First-principles data

* CaIrZnAl (Cmc2_1): r²SCAN width of the hyperbolic region 0.00 eV, average interband contribution to Im(ε) in the 800–2500 nm range 33
* Mg3Pt12Cu (P4/mmm): r²SCAN width of the hyperbolic region 0.00 eV, average interband contribution to Im(ε) in the 800–2500 nm range 46
* AgTeSe2 (I4mm): r²SCAN width of the hyperbolic region 1.16 eV, average interband contribution to Im(ε) in the 800–2500 nm range 32
* ZrVMo14 (Cmmm): r²SCAN width of the hyperbolic region 0.00 eV, average interband contribution to Im(ε) in the 800–2500 nm range 36
* Hf3AuCN (P-3m1): r²SCAN width of the hyperbolic region 0.00 eV, average interband contribution to Im(ε) in the 800–2500 nm range 41
* Y2Cu3Sn6 (I4mm): r²SCAN width of the hyperbolic region 0.00 eV, average interband contribution to Im(ε) in the 800–2500 nm range 42
* Ba2Ag3GaAl4 (P-4m2): r²SCAN width of the hyperbolic region 0.00 eV, average interband contribution to Im(ε) in the 800–2500 nm range 34
* LaPd9Cu3 (C2/m): r²SCAN width of the hyperbolic region 0.00 eV, average interband contribution to Im(ε) in the 800–2500 nm range 40
* Y3Pt4In2 (C2/m): r²SCAN width of the hyperbolic region 0.00 eV, average interband contribution to Im(ε) in the 800–2500 nm range 39
* Ca3Au2Al9 (Immm): r²SCAN width of the hyperbolic region 0.00 eV, average interband contribution to Im(ε) in the 800–2500 nm range 34
* Ca2Pt4Ge3Sb (P-4m2): r²SCAN width of the hyperbolic region 0.00 eV, average interband contribution to Im(ε) in the 800–2500 nm range 33
* Au3SnBi3 (R-3): r²SCAN+rVV10 width of the hyperbolic region 0.00 eV, average interband contribution to Im(ε) in the 800–2500 nm range 61
* SrRhZnGa (R3m): r²SCAN width of the hyperbolic region 0.00 eV, average interband contribution to Im(ε) in the 800–2500 nm range 27
* YMg2Rh4Sn (R-3m): r²SCAN width of the hyperbolic region 0.00 eV, average interband contribution to Im(ε) in the 800–2500 nm range 36
* Sc5MgAl4 (P4/mmm): r²SCAN width of the hyperbolic region 0.00 eV, average interband contribution to Im(ε) in the 800–2500 nm range 25
* ErMg2 Laves phase: r²SCAN width of the hyperbolic region 0.00 eV, average interband contribution to Im(ε) in the 800–2500 nm range 42